Crystal & Space group & Method & Electrons per atom (filled shells, W 5d) & Band centre from the valence band top (filled shells, W 5d) [eV] & Electrons per atom (filled shells, N 2p) & Band centre from the valence band top (filled shells, N 2p) [eV] \\
\hline
Na3WN3 & Cc & DFT (r2SCAN) & 3.6 & -3.43 & 4.3 & -1.99 \\